First-principles data

r²SCAN+U gives V3O4F2 (space group P21) an energy separation between the spin-up and spin-down valence band maxima of 2.18 eV and a CBM offset between the two spin channels of 1.24 eV.